Computed values

* La6Au3N2 [I4/mmm]: DFT (r2SCAN) permittivity at 633 nm (ε1) -3.7, permittivity at 633 nm (ε2) 9.0
* tetragonal V-Rh-Al compound VRhAl5 [P4/mmm]: DFT (r2SCAN) plasma frequency 4.54 eV, rms Fermi velocity 5.62 ×10⁵ m/s, resistivity times mean free path 14.6 ×10⁻¹⁶ Ω m², lowest plasma frequency 4.18 eV, highest plasma frequency 4.71 eV, resistivity times mean free path along best axis 13.4 ×10⁻¹⁶ Ω m²
* orthorhombic palladium copper germanide (PdCu14Ge) [Amm2]: DFT (r2SCAN) formation energy -0.02 eV/atom
* Rh4AgIn5 [P4/mmm]: DFT (r2SCAN) states at the Fermi level 0.36 per eV per atom
* rhombohedral LiAg2PCl6 [R3]: r2SCAN+D3(BJ) volume 31.3 Å³/atom
* orthorhombic Y4AsP2 [Cmcm]: DFT (r2SCAN) mean Bader charge (Y) 1.59 e, mean Bader charge (As) -2.03 e, mean Bader charge (P) -2.16 e
* hexagonal barium palladium gold phosphide (Ba2PdAuP2) [P-6m2]: r2SCAN+rVV10 wavelength (dip in reflectance) 730 nm, reflectance (dip in reflectance) 27 %
* hexagonal Tb3CuSiSe7 [P63], N_Se, Wyckoff position 6c at (0.1, 0.58, 0.74), growth conditions giving the defect its lowest formation energy: r2SCAN with HSE06 band edges (remark: further charges may be stable) formation energy with Fermi level in mid gap 2.06 eV
* tetragonal tin oxide (SnO) [P4/nmm], interstitial sulfur diffusion, tetragonal, neutral charge state: hybrid DFT (HSE06) migration barrier (within the (0 0 1) plane) 1.18 eV
* Al substituting for Si at the Y3Si5(0001)/Si(111) interface, 1.3×10¹⁴/cm²: hybrid DFT (HSE06) (remark: the reference site may not be converged; an idealized interface; the same calculation in r2SCAN failed its lab check) segregation energy (from the interior of Si) -1.08 eV, segregation energy (from the interior of Y3Si5) 0.04 eV, partition energy (inside Y3Si5 less inside Si) -1.12 eV
* (110)-oriented monoclinic K3H5P4O14 surface [C2/c], terminated by H (out of KHPO2), with half a layer of O, HPO, K, O, O, O, half a layer of O, HPO, KPO2 (out of KHPO2) and O beneath, from the bulk band edges: hybrid DFT (HSE06) surface ionization energy 7.69 eV
* cubic Y-Ti-In-Ga compound YTiInGa [F-43m]: DFT (r2SCAN) (remark: not the ground state) magnetic moment 0.46 μB/atom
* monoclinic Ag2Cu2AsO6 [C2/m]: DFT (r2SCAN) nearest neighbours (As–O) 1.83 Å, nearest neighbours (Cu–O) 1.99 Å, nearest neighbours (Ag–O) 2.12 Å
* Sr5AgGa2 [I4/mcm]: DFT (r2SCAN) colour CIELAB (L*) 83, colour CIELAB (a*) -7, colour CIELAB (b*) 2, colour CIELAB (C*) 7
* orthorhombic Pt-Ag compound Pt5Ag [Cmmm]: DFT (r2SCAN) (remark: metallic, and in good metals electrons carry most of the heat) bulk over shear modulus 3.57, longitudinal sound speed 4.10 km/s, transverse sound speed 1.85 km/s, mean sound speed 2.09 km/s, Debye temperature 249 K, minimum lattice thermal conductivity 0.70 W/(m K)
* monoclinic Mg2Cd2TeSe3 [C2]: r2SCAN+rVV10 (remark: without LO-TO splitting) highest zone-center phonon 291 cm-1
* trigonal InGa3Te3Se [P3m1], (0001)-plane biaxial strain: +1.5%: r2SCAN+D3(BJ) energy relative to the unstrained cell 3.829 meV/atom, mean in-plane stress, positive in tension 1.317 GPa
* orthorhombic vanadium ruthenium germanide (V2RuGe) [Ama2]: DFT (r2SCAN) mean Bader basin volume (V) 10.3 Å³, mean Bader basin volume (Ru) 16.9 Å³, mean Bader basin volume (Ge) 15.5 Å³
* Ta2V3Fe [R-3m]: r2SCAN + SOC magnetic anisotropy constant -3.64 MJ/m³, magnetic anisotropy energy -2.0 meV per magnetic atom
* (10-1)-oriented monoclinic CaFeO2Cl surface [C2/m], Cl-terminated, with FeO2 beneath: r2SCAN+U empty surface states below conduction bottom 0.12 eV, tensile surface stress averaged over directions 1.5 N/m
* orthorhombic scandium indium sulfide (ScIn2S4) [Imma]: DFT (r2SCAN) rms displacement at 298 K (S, a) 0.107 Å, rms displacement at 298 K (S, b) 0.122 Å, rms displacement at 298 K (S, c) 0.114 Å
* La3Sn7 on Si(001): DFT (r2SCAN) interface energy 0.62 J/m²
* cubic calcium boride (CaB6) [Pm-3m], n-type carriers: HSE06 + SOC highest power factor over relaxation time (300 K) 7.1 ×10¹⁰ W/(m K² s), highest power factor over relaxation time (600 K) 19 ×10¹⁰ W/(m K² s), highest power factor over relaxation time (900 K) 35 ×10¹⁰ W/(m K² s)
* Hf2TaCo2 [Immm]: DFT (r2SCAN) absorption of a small sphere in water (400 to 700 nm) 13 μm²/μm³, absorption of a small sphere in water (700 to 1350 nm) 3.9 μm²/μm³